Computed values

formula	space group	theory	result
orthorhombic Ga2B3P5	#44	PBEsol	cell volume V (Z = 2) 291.6 Å³; volume per atom 14.58 Å³
hexagonal Pr3Au5In	#193	r2SCAN	cell volume V (18 atoms) 432.2 Å³
MgMnB2O5	P-1	HSE06	cell volume V 179.6 Å³; number of atoms in the cell 18; volume per atom 9.980 Å³
CsRbHgTe	F-43m	PET-OMAD-S (machine-learned potential)	cell volume V (Z = 4) 644.0 Å³
monoclinic MgSeO3	#15	r2SCAN	cell volume V (Z = 32) 2190 Å³
orthorhombic ZnCdSnO4	#26	MACE-MPA-0 (machine-learned potential)	cell volume V 175.5 Å³; number of atoms in the cell 14; volume per atom 12.54 Å³
monoclinic LiSbTe2	#12	MACE-MPA-0 (machine-learned potential)	cell volume V 229.9 Å³; number of atoms in the cell 8
VW2Ge3Si3	Cm	PBEsol	cell volume V 250.0 Å³; number of formula units Z 2